Calculated properties

Compound  Space group  Functional  Result
Ba7SrCu7CoO24  R3m, no. 160  r²SCAN  Co magnetic moment 2.17 μ_B
Fr2PuSe3  C2/m, no. 12  r2SCAN+rVV10  Pu magnetic moment 4.28 μ_B
Cs2RbUF8  I-4m2, no. 119  r2SCAN+U  U magnetic moment 0.87 μ_B
NiPtF2  R-3m, no. 166  r2SCAN+rVV10  Ni magnetic moment 1.67 μ_B; Pt magnetic moment 0.50 μ_B; F magnetic moment 0.14 μ_B
Cs2U(BO3)2  R-3m, no. 166  r2SCAN+U  U magnetic moment 1.70 μ_B
Li2PbUBr8  P-1  r2SCAN+U  U magnetic moment 1.95 μ_B
Ba2PdCrO6  P-3m1  r²SCAN  Cr magnetic moment 1.61 μ_B
Ba3SnRuO7  I4mm, no. 107  r²SCAN  Ru magnetic moment 1.16 μ_B
SrCo4As12  Im-3, no. 204  r²SCAN  Co magnetic moment 0.54 μ_B
YAm3N4  Cmmm, no. 65  r²SCAN  Y magnetic moment 0.06 μ_B
Cr2RuPt9  P4/mmm, no. 123  r²SCAN  Cr magnetic moment 3.17 μ_B; Ru magnetic moment -1.97 μ_B
Sc2PtAl3  P63/mmc, no. 194  r²SCAN  Sc magnetic moment 0.32 μ_B; Pt magnetic moment 0.05 μ_B
Mn5Co6Ru  Cmmm  r²SCAN  Ru magnetic moment 1.03 μ_B
YCu3Ni4O12  Im-3, no. 204  r2SCAN+U  Cu magnetic moment 0.04 μ_B; Ni magnetic moment 1.14 μ_B; O magnetic moment -0.07 μ_B
Ca2LaNi6Pt3  R-3m, no. 166  r²SCAN  Ca magnetic moment -0.04 μ_B; La magnetic moment -0.04 μ_B; Ni magnetic moment 0.47 μ_B
Sr5Ca3Mn7FeO24  Cm, no. 8  r2SCAN+U  Fe magnetic moment 3.43 μ_B